We ran r2SCAN+rVV10 on MnIn2Se3S [P1, #1] and found that its phonon free energy at 50 K is 28 meV per atom, its phonon free energy at 100 K is 22 meV per atom, its phonon free energy at 200 K is -1 meV per atom, its phonon free energy at 298 K is -35 meV per atom, its phonon free energy at 600 K is -183 meV per atom and its phonon free energy at 1000 K is -438 meV per atom.
We ran DFT-r2SCAN on YZr3 [P-6m2] and found that its interstitial electron count per f.u. is 0.23.
We ran OFR2 on MgHg2Se3 [P63mc] and found that its volume per atom is 28.0 Å³/atom.
We ran DFT-r2SCAN on BaAl4Sb2O12 [I4/m, #87] and found that its ∂E_g/∂p is 46.4 meV/GPa, its computed hydrostatic deformation potential of the gap (dE_g/dlnV) is -7.51 eV, its computed V(∂E_g^dir/∂V) is -7.51 eV and its hydrostatic bulk modulus is 162 GPa.
When C11H14ClNO3S [P-1, #2] is calculated with r2SCAN+rVV10, the 2p orbital population per C atom (occupied states) is 2.9, the band center ε_2p − E_VBM of occupied C states is -4.17 eV, the 1s orbital population per H atom (occupied states) is 0.7, the band center ε_1s − E_VBM of occupied H states is -5.12 eV, the 2p orbital population per O atom (occupied states) is 4.7 and the band center ε_2p − E_VBM of occupied O states is -3.20 eV.
When ordered GaTe0.5Se0.5 [R3m, #160] is calculated with DD-r2SCANH with spin-orbit coupling, the offset of the lowest direct gap above the band gap computed with DD-r²SCANH is 0.00 eV.
When V6CoRh [Pm-3, #200] is calculated with DFT-r2SCAN, the net magnetization is 0.00 Bohr magnetons per atom.
When ordered Ga0.5Al0.5P [C2/m, #12] (P = 0.5 GPa) is calculated with DFT-PBEsol, the frequency of the lowest Γ-point optical mode (negative values denote imaginary frequencies) is 70.17 1/cm.
We ran SevenNet-l3i5 (machine-learned potential) on a neutral rhodium antisite on the zirconium site in ZrRhAs [P31m, #157] (27 atoms per supercell, pure elements as reference) and found that its ΔE_f is 1.52 eV.
Measurements on Ba5Ta4O15 (P-3m1) find a band gap of 3.9 eV (layered perovskite type, powder). We ran GW (G₀W₀@r2SCAN) on Ba5Ta4O15 [P-3m1, #164] and found that its computed E_g (direct) is 5.12 eV, its spectral weight of the quasiparticle peak at the VBM is 0.76, its quasiparticle residue at the bottom of the conduction band is 0.81, its computed electronic band gap E_g with SOC included is 4.98 eV and its computed min. direct gap (incl. SOC) is 5.00 eV.
When Al5PAs3Sb [Imm2, #44] is calculated with DFT-PBEsol (remark: doubtful), the electron effective mass m* is 0.35 m_e.
When Gd2Zr2O7 [C2/m] is calculated with DFT-HSE06, the computed E_g (direct) is 5.88 eV.
We ran PET-OMAD-S (machine-learned potential) on Ti8FeCo3In4 [P1, #1] (P = 12 GPa) and found that its volume per atom is 14.8 Å³/atom.
We ran r2SCAN+U on Rb4CoO4 [P42/nmc] and found that its enthalpy of formation is -1.38 eV per atom.
When ZnFe3(P2O7)2 [P21/c] is calculated with r2SCAN+U, the ∂E_g/∂p is 44.2 meV/GPa, the computed hydrostatic deformation potential of the gap (dE_g/dlnV) is -4.67 eV, the computed V(∂E_g^dir/∂V) is -4.62 eV, the d ln μ/d ln V of the magnetic moment μ is 0.04 and the hydrostatic bulk modulus is 106 GPa.
When Rb4KZn3F12 [Im-3m, #229] is calculated with DFT-r2SCAN, the net magnetization is 0.05 Bohr magnetons per atom.